formula  space group  functional  ΔHf [eV/atom]
Ba2GdReO6  Fm-3m  PBE+U  -3.02
Mo2(PO4)3  P-1  r2SCAN+U  -2.29
Ti4CN3  Cmmm  r²SCAN  -1.73
RaMnF6  R-3m  r2SCAN+U  -3.27
MoCoNi2  P4/mmm  GGA-PBEsol  0.01
Al3C2N  P63mc  r²SCAN  -0.27
Lu4S2TeSeH4  C2/m  r²SCAN  -1.49
NaBa2Cu3S5  C2/m  r2SCAN+D4  -1.20